DFT results

Task: estimate the r²SCAN result for WRh2Ir (space group Cmcm).
Answer: abs. cross section per particle volume (small sphere in water, 400–700 nm) 5.5 μm²/μm³ and abs. cross section per particle volume (small sphere in water, 700–1350 nm) 3.1 μm²/μm³

Q: What does r²SCAN give for Ca5Y3S8 (space group R-3m)?
A: The abs. cross section per particle volume (small sphere in water, 400–700 nm) is 6.9 μm²/μm³ and the abs. cross section per particle volume (small sphere in water, 700–1350 nm) is 39 μm²/μm³.

Task: estimate the r2SCAN+rVV10 result for HfSbSe4 (space group C2/m).
Answer: abs. cross section per particle volume (small sphere in water, 400–700 nm) 8.6 μm²/μm³ and abs. cross section per particle volume (small sphere in water, 700–1350 nm) 4.2 μm²/μm³

Q: What does r²SCAN give for YMg10Ag2 (space group Fmmm)?
A: The abs. cross section per particle volume (small sphere in water, 400–700 nm) is 12 μm²/μm³ and the abs. cross section per particle volume (small sphere in water, 700–1350 nm) is 3.8 μm²/μm³.

Task: estimate the r²SCAN result for La2Pd6Ge (space group R-3m).
Answer: abs. cross section per particle volume (small sphere in water, 400–700 nm) 15 μm²/μm³ and abs. cross section per particle volume (small sphere in water, 700–1350 nm) 7.0 μm²/μm³

Q: What does r²SCAN give for holmium monosulfide (space group Fm-3m)?
A: The abs. cross section per particle volume (small sphere in water, 400–700 nm) is 70 μm²/μm³ and the abs. cross section per particle volume (small sphere in water, 700–1350 nm) is 1.6 μm²/μm³.

Q: What does r²SCAN give for CoRuZnSn (space group F-43m)?
A: The abs. cross section per particle volume (small sphere in water, 400–700 nm) is 22 μm²/μm³ and the abs. cross section per particle volume (small sphere in water, 700–1350 nm) is 5.1 μm²/μm³.

Task: estimate the r²SCAN result for Rh2CuSi (space group Fm-3m).
Answer: abs. cross section per particle volume (small sphere in water, 400–700 nm) 17 μm²/μm³ and abs. cross section per particle volume (small sphere in water, 700–1350 nm) 5.7 μm²/μm³

Task: estimate the r²SCAN result for Ni2IrZn (space group Pmm2).
Answer: abs. cross section per particle volume (small sphere in water, 400–700 nm) 14 μm²/μm³ and abs. cross section per particle volume (small sphere in water, 700–1350 nm) 3.5 μm²/μm³

Q: What does r²SCAN give for CaPtGeSi2 (space group I4mm)?
A: The abs. cross section per particle volume (small sphere in water, 400–700 nm) is 14 μm²/μm³ and the abs. cross section per particle volume (small sphere in water, 700–1350 nm) is 5.1 μm²/μm³.

Task: estimate the r²SCAN result for Au2GaAl6 (space group Immm).
Answer: abs. cross section per particle volume (small sphere in water, 400–700 nm) 6.6 μm²/μm³ and abs. cross section per particle volume (small sphere in water, 700–1350 nm) 9.2 μm²/μm³

Q: What does r²SCAN give for LaNi2Zn2 (space group I4/mmm)?
A: The abs. cross section per particle volume (small sphere in water, 400–700 nm) is 15 μm²/μm³ and the abs. cross section per particle volume (small sphere in water, 700–1350 nm) is 5.3 μm²/μm³.

Task: estimate the r2SCAN+rVV10 result for In4Se (space group I4/m).
Answer: abs. cross section per particle volume (small sphere in water, 400–700 nm) 9.8 μm²/μm³ and abs. cross section per particle volume (small sphere in water, 700–1350 nm) 3.4 μm²/μm³

Q: What does r²SCAN give for AuAlSn (space group C2/m)?
A: The abs. cross section per particle volume (small sphere in water, 400–700 nm) is 8.8 μm²/μm³ and the abs. cross section per particle volume (small sphere in water, 700–1350 nm) is 2.7 μm²/μm³.

Q: What does r²SCAN give for Ca2Ir4ZnSi3 (space group P-4m2)?
A: The abs. cross section per particle volume (small sphere in water, 400–700 nm) is 17 μm²/μm³ and the abs. cross section per particle volume (small sphere in water, 700–1350 nm) is 5.1 μm²/μm³.

Q: What does r²SCAN give for Y4Ir3Ga16 (space group P4/mmm)?
A: The abs. cross section per particle volume (small sphere in water, 400–700 nm) is 11 μm²/μm³ and the abs. cross section per particle volume (small sphere in water, 700–1350 nm) is 3.1 μm²/μm³.

Q: What does r2SCAN+rVV10 give for Ba2AuSb3 (space group Fmmm)?
A: The abs. cross section per particle volume (small sphere in water, 400–700 nm) is 14 μm²/μm³ and the abs. cross section per particle volume (small sphere in water, 700–1350 nm) is 4.4 μm²/μm³.

Task: estimate the r2SCAN+rVV10 result for Ba2IrBiN (space group P4/mmm).
Answer: abs. cross section per particle volume (small sphere in water, 400–700 nm) 20 μm²/μm³ and abs. cross section per particle volume (small sphere in water, 700–1350 nm) 4.9 μm²/μm³

Task: estimate the r²SCAN result for NdPd3S4 (space group Pm-3n).
Answer: abs. cross section per particle volume (small sphere in water, 400–700 nm) 15 μm²/μm³ and abs. cross section per particle volume (small sphere in water, 700–1350 nm) 4.2 μm²/μm³

Task: estimate the r²SCAN result for La3IrIn2 (space group Cmmm).
Answer: abs. cross section per particle volume (small sphere in water, 400–700 nm) 19 μm²/μm³ and abs. cross section per particle volume (small sphere in water, 700–1350 nm) 5.2 μm²/μm³

Q: What does r²SCAN give for Y5Ir4Cu (space group P4/mmm)?
A: The abs. cross section per particle volume (small sphere in water, 400–700 nm) is 25 μm²/μm³ and the abs. cross section per particle volume (small sphere in water, 700–1350 nm) is 4.2 μm²/μm³.

Task: estimate the r²SCAN result for Rh5BeGa4 (space group P4/mmm).
Answer: abs. cross section per particle volume (small sphere in water, 400–700 nm) 14 μm²/μm³ and abs. cross section per particle volume (small sphere in water, 700–1350 nm) 6.5 μm²/μm³

Task: estimate the r²SCAN result for Ca3LaTl4 (space group R-3m).
Answer: abs. cross section per particle volume (small sphere in water, 400–700 nm) 23 μm²/μm³ and abs. cross section per particle volume (small sphere in water, 700–1350 nm) 5.5 μm²/μm³

Task: estimate the r²SCAN result for V2CrRu (space group Fm-3m).
Answer: abs. cross section per particle volume (small sphere in water, 400–700 nm) 7.3 μm²/μm³ and abs. cross section per particle volume (small sphere in water, 700–1350 nm) 3.4 μm²/μm³

Task: estimate the r²SCAN result for Ti3Ga7 (space group C2/m).
Answer: abs. cross section per particle volume (small sphere in water, 400–700 nm) 11 μm²/μm³ and abs. cross section per particle volume (small sphere in water, 700–1350 nm) 4.3 μm²/μm³

Q: What does r²SCAN give for Sr2In3Ga (space group Cm)?
A: The abs. cross section per particle volume (small sphere in water, 400–700 nm) is 11 μm²/μm³ and the abs. cross section per particle volume (small sphere in water, 700–1350 nm) is 3.9 μm²/μm³.

Task: estimate the r²SCAN result for Ti4Ru5Ga (space group P4/mmm).
Answer: abs. cross section per particle volume (small sphere in water, 400–700 nm) 6.4 μm²/μm³ and abs. cross section per particle volume (small sphere in water, 700–1350 nm) 2.3 μm²/μm³

Task: estimate the r2SCAN+rVV10 result for AgSn2Sb (space group R-3m).
Answer: abs. cross section per particle volume (small sphere in water, 400–700 nm) 6.7 μm²/μm³ and abs. cross section per particle volume (small sphere in water, 700–1350 nm) 1.9 μm²/μm³

Q: What does r²SCAN give for Ta3Pt4 (space group I4/mmm)?
A: The abs. cross section per particle volume (small sphere in water, 400–700 nm) is 7.9 μm²/μm³ and the abs. cross section per particle volume (small sphere in water, 700–1350 nm) is 4.9 μm²/μm³.

Task: estimate the r²SCAN result for MgZrZn10 (space group Pmmm).
Answer: abs. cross section per particle volume (small sphere in water, 400–700 nm) 9.4 μm²/μm³ and abs. cross section per particle volume (small sphere in water, 700–1350 nm) 4.1 μm²/μm³

Task: estimate the r²SCAN result for TiTaCAs (space group P63mc).
Answer: abs. cross section per particle volume (small sphere in water, 400–700 nm) 13 μm²/μm³ and abs. cross section per particle volume (small sphere in water, 700–1350 nm) 4.9 μm²/μm³

Task: estimate the r²SCAN result for Cu2Zn5 (space group C2/c).
Answer: abs. cross section per particle volume (small sphere in water, 400–700 nm) 13 μm²/μm³ and abs. cross section per particle volume (small sphere in water, 700–1350 nm) 2.6 μm²/μm³